When amorphous Si74H26 at 1.986 g/cm³ is calculated with r²SCAN+rVV10 (remark: a learned potential made the glass), the E is 73.864 GPa, the mean coordination number is 3.995, the avg. bond length is 2.352 Å, the formation energy relative to the pure elements is 0.208 eV/atom and the hydrostatic pressure is 0.245 GPa. When amorphous C60B40 at 2.356 g/cm³ is calculated with r²SCAN+rVV10 (remark: a learned potential made the glass), the E is 284.625 GPa, the mean coordination number is 3.700, the avg. bond length is 1.586 Å, the formation energy relative to the pure elements is 0.426 eV/atom and the hydrostatic pressure is -1.184 GPa. When Si46N34C20 glass (2.993 g/cm3) is calculated with r²SCAN+rVV10 (remark: a learned potential made the glass), the E is 297 GPa, the avg. bond length is 1.824 Å, the formation energy relative to the pure elements is -0.574 eV/atom and the hydrostatic pressure is -5.2 GPa. When amorphous Si59C21H20 at 2.345 g/cm³ is calculated with r²SCAN+rVV10 (remark: a learned potential made the glass), the E is 127 GPa, the avg. bond length is 2.126 Å, the formation energy relative to the pure elements is 0.191 eV/atom and the hydrostatic pressure is 0.64 GPa. When C55B30N10Si5 glass (2.937 g/cm3) is calculated with r²SCAN+rVV10 (remark: a learned potential made the glass), the E is 446 GPa, the mean coordination number is 3.81, the avg. bond length is 1.601 Å, the formation energy relative to the pure elements is 0.242 eV/atom and the hydrostatic pressure is 9.5 GPa. We ran r²SCAN+rVV10 on amorphous Si67B21H12 at 2.285 g/cm³ (remark: a learned potential made the glass) and found that its E is 114.524 GPa, its mean coordination number is 4.345, its avg. bond length is 2.200 Å, its formation energy relative to the pure elements is 0.260 eV/atom and its hydrostatic pressure is 0.720 GPa. When Si75C25 glass (2.384 g/cm3) is calculated with r²SCAN+rVV10 (remark: a learned potential made the glass), the E is 140.759 GPa, the avg. bond length is 2.154 Å, the formation energy relative to the pure elements is 0.274 eV/atom and the hydrostatic pressure is -4.550 GPa. We ran r²SCAN+rVV10 on Si76C16H8 glass (2.123 g/cm3) (remark: a learned potential made the glass) and found that its E is 103.823 GPa, its avg. bond length is 2.233 Å, its formation energy relative to the pure elements is 0.304 eV/atom and its hydrostatic pressure is -3.954 GPa. When B27C23N19H31 glass (2.721 g/cm3) is calculated with r²SCAN+rVV10 (remark: a learned potential made the glass), the E is 407.786 GPa, the mean coordination number is 3.879, the avg. bond length is 1.541 Å, the formation energy relative to the pure elements is -0.060 eV/atom and the hydrostatic pressure is 32.994 GPa.